We ran r2SCAN on tetragonal CoPdZn<sub>2</sub> (P4/mmm) and found that its ΔH<sub>f</sub> is -0.25 eV per atom.
When tetragonal Ti<sub>5</sub>Mn<sub>4</sub>Co (P4/mmm) is calculated with PBEsol, the ΔH<sub>f</sub> is -0.34 eV per atom.
When rhombohedral Mn<sub>5</sub>CoNi (R3m) is calculated with PET-OMat-S (machine-learned potential), the ΔH<sub>f</sub> is 0.02 eV per atom.
We ran r2SCAN+rVV10 on monoclinic ZnP<sub>8</sub>Te (P2<sub>1</sub>/m) and found that its ΔH<sub>f</sub> is -0.06 eV per atom.
We ran r2SCAN+rVV10 on rhombohedral TlAcTe<sub>2</sub> (R-3m) and found that its ΔH<sub>f</sub> is -1.33 eV per atom.
We ran LDA on orthorhombic RuWO<sub>4</sub> (Cmmm) (1/1 SL) (remark: doubtful: it includes the strain energy of another functional's geometry) and found that its ΔH<sub>f</sub> is -1.90 eV per atom.
When Ba12Ga3O5 (Ia-3d) is calculated with HSE06+D3, the ΔH<sub>f</sub> is -1.42 eV per atom.
We ran MS-PBEl on Ni4PtAl5 (P4/mmm) (remark: doubtful: it includes the strain energy of another functional's geometry) and found that its ΔH<sub>f</sub> is -0.76 eV per atom.
We ran r2SCAN on rhombohedral MoTcC<sub>2</sub> (R-3m) and found that its ΔH<sub>f</sub> is 0.15 eV per atom.
When orthorhombic MnGaB (Cmmm) is calculated with optB86b-vdW (remark: doubtful: it includes the strain energy of another functional's geometry), the ΔH<sub>f</sub> is -0.33 eV per atom.
When BaYb2CuO5 (Pnma) is calculated with HSE06+D3, the ΔH<sub>f</sub> is -2.80 eV per atom.
We ran r2SCAN on orthorhombic TaGa<sub>2</sub> (Cmmm) and found that its ΔH<sub>f</sub> is -0.17 eV per atom.
When Ca2TmTaO6 (P21/c) is calculated with r2SCAN, the ΔH<sub>f</sub> is -3.52 eV per atom.
When tetragonal K<sub>3</sub>Mn<sub>2</sub>Cl<sub>7</sub> (I4/mmm) is calculated with r2SCAN+U+rVV10, the ΔH<sub>f</sub> is -1.95 eV per atom.
We ran HSE06+D3(BJ) on trigonal ordered Hf<sub>0.5</sub>Zr<sub>0.5</sub>SeTe (P-3m1) and found that its ΔH<sub>f</sub> is -1.28 eV per atom.
When tetragonal Ni<sub>7</sub>AlSi<sub>2</sub> (I4/mmm) is calculated with r2SCAN, the ΔH<sub>f</sub> is -0.41 eV per atom.
We ran r2SCAN on monoclinic Ca<sub>4</sub>LaO(BO<sub>3</sub>)<sub>3</sub> (Cm) and found that its ΔH<sub>f</sub> is -3.22 eV per atom.
When orthorhombic Hf<sub>4</sub>InBi (Cmmm) is calculated with HSE06 (remark: doubtful: it includes the strain energy of another functional's geometry), the ΔH<sub>f</sub> is -0.20 eV per atom.
When tetragonal CaAu<sub>2</sub>Ga<sub>2</sub> (P4/nmm) is calculated with r2SCAN, the ΔH<sub>f</sub> is -0.60 eV per atom.
When monoclinic Mg<sub>3</sub>Pt<sub>2</sub>Ga<sub>4</sub> (C2/m) is calculated with SevenNet-0 (machine-learned potential), the ΔH<sub>f</sub> is -0.56 eV per atom.
We ran HSEsol on sigma-phase Ta<sub>2</sub>Al and found that its ΔH<sub>f</sub> is -0.32 eV per atom. Experimentally, it has a formation enthalpy of -34.2 kJ/mol (298 K, Knudsen effusion mass spectrometry).
We ran HSE06+D3 on orthorhombic CuSbTeSe (Pnma) and found that its ΔH<sub>f</sub> is -0.17 eV per atom.
When intermetallic Hf3Zr3AlBi2 (P-62m, hexagonal) is calculated with r2SCAN, the ΔH<sub>f</sub> is -0.43 eV per atom.
When α-Fe2O3 (R-3c) is calculated with HSE06, the ΔH<sub>f</sub> is -1.76 eV per atom. Measurements on Fe2O3 (R-3c) find a formation enthalpy of -824.2 kJ/mol.